Calculated properties

PET-OMat-S (machine-learned potential) gives Al₂GaIn₂P₅ (Cm, #8) a unit cell volume of 458.1 Å³, a number of formula units Z of 2 and a volume per atom of 22.90 Å³.

SevenNet-l3i5 (machine-learned potential) gives BaAgAlGa2 (Imm2) a unit cell volume (10 atoms) of 234.3 Å³ and a volume per atom of 23.43 Å³.

r²SCAN gives Li3Fe3Te2O12 (P2) a unit cell volume of 209.4 Å³, a number of formula units Z of 1 and a volume per atom of 10.47 Å³.

r²SCAN+rVV10 predicts that rock salt BrNa has a unit cell volume of 204.0 Å³ and a number of atoms in the cell of 8.

GGA-PBEsol gives ZrTi5Fe4Cu2 (I4/mmm) a unit cell volume of 322.0 Å³ and a number of formula units Z of 2.

GGA-PBEsol predicts that CoGdPb₃ (Fmm2, #42) has a unit cell volume of 499.5 Å³ and a number of atoms in the cell of 20.

r²SCAN gives Rb2InBiI6 (R-3) a unit cell volume (hexagonal axes, 30 atoms) of 1459 Å³.

GGA-PBEsol gives Ba₂CuO₃ (C2/m, #12) (remark: doubtful: it relaxed to a cell whose proportions differ from the given one's by over 8%) a unit cell volume (12 atoms) of 198.7 Å³.